Computed values

1. CrGeMn2N (P-4m2): r²SCAN conventional cell volume 63.95 Å³, number of atoms in the cell 5
2. H4Li2Pd (I41/acd): r²SCAN+rVV10 conventional cell volume (56 atoms) 506.8 Å³
3. BiIn2Ni6SbSn4 (P1): PBEsol conventional cell volume (14 atoms) 249.1 Å³
4. CuAl4Si (R-3m): r²SCAN conventional cell volume (hexagonal axes, 18 atoms) 301.5 Å³
5. BiBr2GdO2 (P4mm): r²SCAN+rVV10 conventional cell volume 122.4 Å³, number of formula units Z 1
6. Ag3InGa2S6 (C2/m): r²SCAN conventional cell volume 517.6 Å³, number of atoms in the cell 24
7. Se3Ta2 (P21/m): r²SCAN conventional cell volume 203.3 Å³, number of atoms in the cell 10, volume per atom 20.33 Å³
8. L12 MnPt3 (Pm-3m): PBEsol conventional cell volume 58.04 Å³, number of atoms in the cell 4, volume per atom 14.51 Å³
9. BiScTe3 (Cm): PBE+D3(BJ) conventional cell volume (10 atoms) 309.3 Å³
10. Ir4Cd4AlB (C2/m): BEEF-vdW conventional cell volume (Z = 2) 346.2 Å³, volume per atom 17.31 Å³
11. Ni2PbY5 (Pmmn): r²SCAN conventional cell volume 411.8 Å³, number of formula units Z 2
12. K4CdP2 (R-3m): PET-OMat-S (machine-learned potential) conventional cell volume (hexagonal axes, 21 atoms) 773.7 Å³
13. CuGaNa2O4 (P2/m): r²SCAN+U conventional cell volume (8 atoms) 85.28 Å³
14. PtGaTaTe5 (Cm): r²SCAN+rVV10 conventional cell volume 2657 Å³, number of atoms in the cell 96, volume per atom 27.68 Å³
15. c-silicon: Tersoff (force field) conventional cell volume (8 atoms) 160.3 Å³
16. MgTiS3 (Cm): r²SCAN conventional cell volume 400.1 Å³, number of formula units Z 4, volume per atom 20.01 Å³
17. AgAl7 (P2/m): PBEsol conventional cell volume (Z = 1) 130.0 Å³
18. As4Nb5 (I4/m): AM05 conventional cell volume (18 atoms) 330.0 Å³, volume per atom 18.33 Å³
19. LiNbPt6 (P4/mmm): r²SCAN conventional cell volume (Z = 1) 119.5 Å³
20. W3Ta2MoAl2 (Pm): PBEsol conventional cell volume 125.8 Å³, number of formula units Z 1
21. In5Mg2 (I4/mmm): r²SCAN conventional cell volume 709.2 Å³, number of formula units Z 4
22. AlAuSe2 (I-42d): r²SCAN conventional cell volume (16 atoms) 387.4 Å³, volume per atom 24.21 Å³
23. PdScSn (P-62c): r²SCAN conventional cell volume (Z = 6) 349.4 Å³
24. HfN2NbZr (R3m): PBEsol conventional cell volume (hexagonal axes) 198.8 Å³, number of atoms in the cell 15
25. CoEu2Ru3Si4 (C222): PBEsol conventional cell volume 327.3 Å³, number of atoms in the cell 20, volume per atom 16.37 Å³
26. CO6SeSr2 (P21/m): r²SCAN conventional cell volume 285.4 Å³, number of atoms in the cell 20
27. Pb4S3Se3Sn2 (C2/m): MACE-MPA-0 (machine-learned potential) conventional cell volume 671.2 Å³, number of atoms in the cell 24
28. As4BeCdGe2 (I-4): r²SCAN conventional cell volume (16 atoms) 359.6 Å³
29. CuNi3Pt2 (P2/m): EAM (force field) conventional cell volume 71.62 Å³, number of formula units Z 1
30. Al2CuIr (Cmme): HSEsol+SOC conventional cell volume 208.9 Å³, number of formula units Z 4
31. TaNb3Co4P4 (Pm): SevenNet-l3i5 (machine-learned potential) conventional cell volume 154.4 Å³, number of formula units Z 1
32. Al2GeS (I-42d): HSEsol conventional cell volume (16 atoms) 344.6 Å³, volume per atom 21.54 Å³